Within DFT (r2SCAN), monoclinic hafnium tungsten carbide Hf3WC4 in C2/m is found to have a cell volume V of 189.7 Å³, a number of atoms in the cell of 16 and a volume per atom of 11.86 Å³.

tetragonal Ti3W intermetallic in P4/mmm was studied in DFT (r2SCAN), where its cell volume V (4 atoms) equals 67.12 Å³.

K2SrSnSe4 in I-42m was studied in HSE06+D3, where its cell volume V equals 446.4 Å³ and its number of atoms in the cell equals 16.

orthorhombic Fe2Ni intermetallic in Fmmm was studied in SevenNet-l3i5 (machine-learned potential), where its cell volume V equals 138.8 Å³ and its number of formula units Z equals 4.